Computed values

cubic potassium telluride (K2Te) [Fm-3m, No. 225], (001) biaxial strain, ε = +2% | GW (G0W0@PBEsol) | calculated smallest direct gap 3.614 eV